DFT-HSE06 gives Cs2RbLuH6 in No. 38 a computed VBM–CBM gap of 3.21 eV.
r²SCAN+rVV10 gives SiC(110) (F-43m) on rhombohedral Bi2Te2S(0001) an ideal work of separation (W_sep) of 0.545 J m⁻², a closest atomic contact across the interface of 2.13 Å and an interfacial dipole energy of 0.944 eV.
r²SCAN+rVV10 gives Ba3SnO in Imma a σ_abs/V for a small spherical nanoparticle in water at λ = 400–700 nm of 18 μm²/μm³ and a σ_abs/V for a small spherical nanoparticle in water at λ = 700–1350 nm of 5.3 μm²/μm³.
r²SCAN+U gives Li2FeF6 in P42/mnm a net magnetization of 0.00 μB per atom.
r²SCAN+rVV10 predicts that Na(110) on Ni2Si(101) (Co2Si structure) has a separation work of 1.61 J m⁻², a work of adhesion (lesser of the work of separation and twice the metal surface energy) of 0.53 J m⁻², an equilibrium contact angle of 0 deg and an interface distance d_int of 1.97 Å.
r²SCAN+rVV10 gives NpHfSe4 in No. 74 a valence-band separation Ev1 − Ev2 within the VBM spin channel of 0.04 eV.
r²SCAN+rVV10 gives SrMg4Pd2 in No. 136 a net magnetization of 0.00 μB per atom.
DFT-PBEsol predicts that FrNbF6 in No. 148 has a ΔEf of -3.17 eV/atom.
r²SCAN+SOC predicts that CsFeCr2O8 in C2/m has a magnetocrystalline anisotropy constant of 0.028 MJ/m³ and a magneto-crystalline anisotropy energy E_MCA of 0.036 meV per magnetic atom.
DFT-r2SCAN predicts that Co2NiZnGa2 in No. 164 has a ΔEf of -0.21 eV/atom.
r²SCAN+rVV10 gives rock salt lead polonide a lattice thermal conductivity along the a axis at 300 K from the Boltzmann transport equation with r2SCAN of 1.77 W/mK, a component of the lattice thermal conductivity tensor along b at 300 K (DFT-r2SCAN, BTE) of 1.77 W/mK, a c-axis κ_lat at 300 K from first-principles Boltzmann transport (r²SCAN) of 1.77 W/mK, a phonon MFP at 50% of cumulative κL at 300 K from the Boltzmann transport equation with r2SCAN of 5.5 nm, a directionally averaged lattice thermal conductivity κl at 300 K for a monoisotopic composition (Peierls–Boltzmann equation, r2SCAN) of 1.77 W/mK and a four-phonon scattering fraction for heat-carrying modes at 300 K from the Boltzmann transport equation with r2SCAN of 21.0 %.
DFT-r2SCAN gives magnesium metaborate (MgB2O4) in No. 60 (at 300 kelvin) a lattice component of thermal conductivity (κl) of 6.7 W/mK, a kL (no isotope scattering) of 7.0 W/mK, a lattice thermal conductivity of a polycrystal with 100 nm grains of 5.9 W/mK, a lattice heat diffusivity of 2.7 mm²/s, an isochoric volumetric heat capacity of 2.43 MJ/(m³ K) and an anharmonic phonon linewidth as a percentage of phonon frequency (weighted by heat capacity) of 2.1.